Calculated properties

Q: What does r²SCAN with HSE06 band edges give for substitutional nitrogen on the sulfur site in SrCuScS$_3$ (Cmcm) (site 4c at 0 0.93 0.25, in the growth that favours it most)?
A: The formation energy with Fermi level in mid gap is 2.18 eV.

Task: estimate the DFT (LDA) result for Ba$_3$SrO$_4$ (Pm$\bar{3}$m).
Answer: formation energy -3.11 eV/atom

Q: What does r²SCAN+U give for Bi2NiMnO6 (R3)?
A: The volume is 11.8 Å³/atom.

Task: estimate the DFT (r2SCAN) result for La$_2$Pd$_2$Ag$_3$ (C2/m).
Answer: field gradient Vzz (La) 3.52 ×10²¹ V/m², field gradient's asymmetry (La) 0.29, quadrupole coupling size (La) 17.5 MHz, highest NQR line (La) 3.73 MHz, field gradient Vzz (Pd) 14.5 ×10²¹ V/m² and field gradient's asymmetry (Pd) 0.67

Task: estimate the DFT (r2SCAN) result for RuRh3Al4 (Pmmm).
Answer: elastic constant (C11) 387 GPa, elastic constant (C12) 132 GPa, elastic constant (C13) 131 GPa, elastic constant (C22) 388 GPa, elastic constant (C23) 135 GPa and elastic constant (C33) 386 GPa

Task: estimate the r²SCAN+SOC result for Tl$_5$Te$_2$Cl (I4/mcm).
Answer: valence spin splitting 0.00 meV, valence spin splitting coefficient α 0.00 eV Å, conduction spin splitting 0.00 meV and conduction spin splitting coefficient α 0.00 eV Å

Q: What does vdW-DF3-opt2 give for a (010)-oriented CdHgS$_2$ surface (Pmc2$_1$) (7.2 Å film) (remark: doubtful: it includes the strain energy of another functional's geometry)?
A: The surface energy is 0.30 J/m2.

Task: estimate the DFT (r2SCAN) result for Cu2AlBSe4 (I-4).
Answer: highest polar longitudinal frequency 550 cm-1

Q: What does HSE06+SOC give for electrons in cubic antiperovskite Ca$_3$PN?
A: The Seebeck coefficient at 300 K (doping 1e+18 per cm³) is -437 μV/K, the Seebeck coefficient at 300 K (doping 1e+19 per cm³) is -244 μV/K, the Seebeck coefficient at 300 K (doping 1e+20 per cm³) is -88 μV/K and the Seebeck coefficient at 300 K (doping 1e+21 per cm³) is -24 μV/K.

Measurements on Ag2S (P21/c) find a formation enthalpy of -0.11 eV/atom (298 K).
Task: estimate the DFT (r2SCAN) result for Ag$_2$S (Ama2).
Answer: formation energy -0.09 eV/atom

Q: What does r²SCAN+rVV10 give for Cr$_3$N$_2$ (R$\bar{3}$m)?
A: The density of states within about 0.2 eV of the Fermi level is 0.689 states/eV per atom, the spin polarisation near the Fermi level is 63.30 % and the largest spin moment on one atom is 2.451 μB.

Task: estimate the hybrid DFT (HSE06) result for CaScGa (P4/nmm).
Answer: volume 26.7 Å³/atom

Q: What does r²SCAN+U+rVV10 give for V$_2$O$_2$(OH)$_3$ (Cm)?
A: The mean Bader basin volume (V) is 7.5 Å³, the mean Bader basin volume (O) is 13.2 Å³ and the mean Bader basin volume (H) is 1.4 Å³.

Q: What does r²SCAN+rVV10 give for Ta$_2$AlC(0001) (P6$_3$/mmc) grown on Ge(111) (Fd$\bar{3}$m)?
A: The shortest distance across is 2.63 Å and the interface dipole is 0.530 eV.

Q: What does DFT (r2SCAN) give for K$_6$AmO$_6$ (R$\bar{3}$)?
A: The net magnetic moment is 0.23 μB/atom.

Task: estimate the r²SCAN+U+rVV10 result for Na$_2$MnAuBr$_6$ (P1).
Answer: nearest neighbours (Au–Br) 2.42 Å, nearest neighbours (Mn–Br) 2.50 Å and nearest neighbours (Na–Br) 2.80 Å

Task: estimate the HSE06+SOC result for holes in Cs2U2O7 (C2/m).
Answer: Seebeck coefficient at 300 K (doping 1e+18 per cm³) 607 μV/K, Seebeck coefficient at 300 K (doping 1e+19 per cm³) 409 μV/K, Seebeck coefficient at 300 K (doping 1e+20 per cm³) 217 μV/K and Seebeck coefficient at 300 K (doping 1e+21 per cm³) 55 μV/K

Task: estimate the DFT (r2SCAN) result for LiInSi$_2$O$_6$ pyroxene (at 600 K).
Answer: median speed (heat carriers along the worst direction) 2.3 km/s and median lifetime (heat carriers along the worst direction) 5.5 ps

Q: What does r²SCAN+SOC give for SrCuScSe3 (P21/m) (remark: The undoped crystal's own electrons and holes change the coefficient by 10 μV/K or more up to 10¹⁸ per cm³ at 600 K and up to 10¹⁹ at 900 K, and the second set's often at heavier doping and lower temperature too. Those values, of which some even have their sign reversed, hang on the gap, and on giving electrons and holes the same relaxation time. r2SCAN usually makes a gap too narrow. HSE06 gives these bands a gap of 1.27 eV)?
A: The undoped conductivity over relaxation time (300 K) is 1.9e-05 ×10¹⁸ per Ω m s, the undoped conductivity over relaxation time (600 K) is 0.021 ×10¹⁸ per Ω m s and the undoped conductivity over relaxation time (900 K) is 0.24 ×10¹⁸ per Ω m s.

Task: estimate the hybrid DFT (HSE06) result for Nb$_2$VO$_6$ (P4$_2$/mnm) (remark: not the ground state).
Answer: density of states within about 0.4 eV of the Fermi level 0.030 states/eV per atom, spin polarisation near the Fermi level 89.88 % and largest spin moment on one atom 2.264 μB

Q: What does DFT (r2SCAN) give for Au$_7$Zn$_2$Ga$_2$ (C2/m)?
A: The interband ε2 (0.5 eV) is 86, the interband ε2 (0.75 eV) is 74, the interband ε2 (1 eV) is 53, the interband ε2 (1.25 eV) is 36, the interband ε2 (1.5 eV) is 32 and the interband ε2 (2 eV) is 20.

Task: estimate the DFT (r2SCAN) result for Ca$_3$Tl$_2$Pb (Cmmm).
Answer: formation energy -0.57 eV/atom

Q: What does dielectric-dependent PBE0 give for the a-Ca$_{0.9}$Sc$_{0.1}$O$_{1.05}$–Ge interface (remark: a learned potential made the glass; this method failed its lab check)?
A: The calculated insulator gap is 4.971 eV.

Q: What does r²SCAN shifted to the HSE06 gap give for Gd2GeWO8 (I-4)?
A: The refractive index at 589 nm (across c) is 2.11 and the refractive index at 589 nm (along c) is 2.04.

Task: estimate the DFT (r2SCAN) result for AlCr$_3$VS$_8$ (R3m) (at 300 K).
Answer: cubic forces at classical thermal displacements percent of harmonic 17, four phonon percent of heat carrying phonons scattering 3 and tunnelling percent of conductivity 2

Q: What does r²SCAN+rVV10 give for Cs$_4$U(SCN)$_8$ (P4/n)?
A: The vibrational free energy (50 K) is 79 meV/atom, the vibrational free energy (100 K) is 73 meV/atom, the vibrational free energy (200 K) is 53 meV/atom, the vibrational free energy (298 K) is 24 meV/atom, the vibrational free energy (600 K) is -99 meV/atom and the vibrational free energy (1000 K) is -314 meV/atom.

Task: estimate the HISS result for SnAl$_2$C (R$\bar{3}$m) (on the lattice of GaAl2C).
Answer: density of states within about 0.2 eV of the Fermi level 0.198 states/eV per atom and mean Fermi velocity 11.48 10⁵ m/s

Task: estimate the r²SCAN+rVV10 result for Tl5Nb2S4Br9 (Immm) (remark: has imaginary modes; without LO-TO splitting).
Answer: highest zone-center phonon frequency 588 cm-1

Q: What does r²SCAN+U+rVV10 give for K2NiCl4 (I4/mmm)?
A: The gap slope with pressure is -0.8 meV/GPa, the calculated gap slope with log volume is 0.02 eV, the calculated least direct gap slope with log volume is -0.86 eV, the log moment slope with log volume is 0.04 and the hydrostatic bulk modulus is 30.1 GPa.

Task: estimate the PET-OMat-S (machine-learned potential) result for UPtGe (P$\bar{6}$2m).
Answer: formation energy -0.54 eV/atom

Q: What does DFT (r2SCAN) give for Na$_3$AuIn$_2$ (Fd$\bar{3}$m)?
A: The unscreened plasma energy of free electrons is 2.58 eV, the lowest plasmon is 9.05 eV, the plasmonic quality −ε1/ε2 at 633 nm is 0.70, the sunlight absorbed by an opaque piece is 37 %, the daylight through a 10 nm film is 35 % and the mean interband ε2 from 800 to 2500 nm is 39.

Q: What does DFT-PBEsol give for RuO$_3$ (R$\bar{3}$c)?
A: The density of states within about 0.4 eV of the Fermi level is 0.715 states/eV per atom.